Task: estimate the DFT-r2SCAN result for tetragonal Ba7Sb3N2 (I4/mmm, tetragonal).
Answer: volume of the conventional unit cell 850.1 Å³, number of formula units Z 2 and volume per atom 35.42 Å³

Task: estimate the AM05 result for cubic dimagnesium silicide (Fm-3m, cubic).
Answer: unit cell volume 257.0 Å³ and number of formula units Z 4

Task: estimate the PET-OMat-S+D3(BJ) (machine-learned potential) result for trirutile magnesium ditantalate.
Answer: unit-cell volume (18 atoms) 207.6 Å³ and volume per atom 11.54 Å³

Q: What does DFT-HSE06 give for orthorhombic Ga3AlSbAs3 (Pmm2, orthorhombic)?
A: The unit-cell volume is 195.4 Å³, the number of formula units Z is 1 and the volume per atom is 24.43 Å³.

Q: What does DFT-PBEsol give for orthorhombic La2Y2Hf3 (Amm2, orthorhombic)?
A: The unit-cell volume (Z = 4) is 754.8 Å³.

Task: estimate the DFT-PBE result for cubic CsHgCl3 (Pm-3m).
Answer: cell volume 157.6 Å³ and number of atoms in the cell 5

Q: What does rVV10 give for trigonal PtSeTe (P3m1, trigonal)?
A: The conventional cell volume is 71.78 Å³ and the number of formula units Z is 1.

Task: estimate the PET-OMAD-S (machine-learned potential) result for orthorhombic TiRh (Pmma, orthorhombic).
Answer: volume of the conventional unit cell 172.9 Å³, number of formula units Z 6 and volume per atom 14.41 Å³

Task: estimate the DFT-PBEsol result for tetragonal RbV2S2O (P4/mmm, tetragonal).
Answer: cell volume V (Z = 1) 106.8 Å³

Q: What does r2SCAN+rVV10 give for monoclinic Cu5(BO3)Se (C2/m, monoclinic)?
A: The volume of the conventional unit cell (40 atoms) is 550.8 Å³.

Task: estimate the rev-vdW-DF2 result for monoclinic Ta2CdBr6 (C2/m, monoclinic).
Answer: volume of the unit cell 462.5 Å³ and number of atoms in the cell 18

Task: estimate the DFT-r2SCAN result for Ca2Cu7Zn3 (P2/m).
Answer: unit cell volume (12 atoms) 184.6 Å³

Q: What does DFT-PBE give for AlGa5P6 (P31m)?
A: The cell volume is 250.5 Å³, the number of formula units Z is 1 and the volume per atom is 20.87 Å³.

Q: What does MACE-MPA-0 (machine-learned potential) give for orthorhombic Pt2Co5Ni (Immm, orthorhombic)?
A: The unit cell volume (16 atoms) is 198.0 Å³ and the volume per atom is 12.38 Å³.

Q: What does DFT-r2SCAN give for monoclinic Eu(OH)Br (C2/m, monoclinic)?
A: The cell volume (Z = 4) is 321.1 Å³ and the volume per atom is 20.07 Å³.

Q: What does DFT (LDA) give for trigonal HfTaV4N6 (P3m1, trigonal)?
A: The unit cell volume is 109.0 Å³ and the number of atoms in the cell is 12.